the study of a defect (r²SCAN, against HSE06's band edges) run on AsIn, H interstitial defect finished: ΔHf of the defect at EF = E_VBM + Eg/2 in its most favorable growth limit = 1.31 eV
the study of a defect (r²SCAN, against HSE06's band edges, with one trapped carrier's self-interaction removed) run on orthorhombic Bi₂MgO₅ (Pbca, #61), N on the O site finished: ΔHf of the defect at EF = E_VBM + Eg/2 in its most favorable growth limit = 4.12 eV
the study of a defect (r²SCAN, against HSE06's band edges) run on β-Si3N4 (P63/m), Fe on Si's site finished: ΔHf of the defect at EF = E_VBM + Eg/2 in its most favorable growth limit = 1.78 eV